Computed values

GdPdBi (space group F-43m) by PBEsol -> formation energy -1.0 eV/atom
In2AsP (space group I-42d) by r2SCAN+rVV10 -> mean on site force constant (In) 137 N/m, mean on site force constant (As) 157 N/m, mean on site force constant (P) 163 N/m
YIrGa2 (space group Cmcm) by r2SCAN (remark: metallic, and in good metals electrons carry most of the heat) -> bulk over shear modulus 2.80, longitudinal sound speed 4.04 km/s, transverse sound speed 1.99 km/s, mean sound speed 2.23 km/s, Debye temperature 252 K, minimum lattice thermal conductivity 0.64 W/(m K)
Ba2Ca2BiAsO (space group I4mm) by r2SCAN with spin–orbit coupling (remark: The undoped crystal's own electrons and holes change the coefficient by 10 μV/K or more up to 10¹⁹ per cm³ at 600 K and up to 10¹⁹ at 900 K, and the second set's often at heavier doping and lower temperature too. Those values hang on the gap, and on giving electrons and holes the same relaxation time. r2SCAN usually makes a gap too narrow. HSE06 gives these bands a gap of 0.39 eV) -> undoped Seebeck coefficient with scattering by density of states (300 K) -144 μV/K, undoped Seebeck coefficient with scattering by density of states (600 K) -90 μV/K, undoped Seebeck coefficient with scattering by density of states (900 K) -58 μV/K
Ca3Sn2PbTe6 (space group C2/m) by PBEsol -> volume 32 Å³/atom
BaIr (space group P63/mmc), (11-20) surface, 10.9 Å film by vdW-DF3-opt2 (remark: doubtful: it includes the strain energy of another functional's geometry) -> surface energy 0.8 J/m2
NaTl2SbO6 (space group R3) by r2SCAN -> field gradient Vzz (Na) 0.36 ×10²¹ V/m², field gradient's asymmetry (Na) 0.00, quadrupole coupling size (Na) 0.906 MHz, highest NQR line (Na) 0.453 MHz, field gradient Vzz (Sb) 0.76 ×10²¹ V/m², field gradient's asymmetry (Sb) 0.00
ScPtIn (space group P-62m) by r2SCAN -> magnetic moment 0.0 μB/atom